First-principles data

According to r2SCAN+rVV10, RbCu2HfCl8 (space group P-1) has a volume per atom of 26.3 Å^3/atom.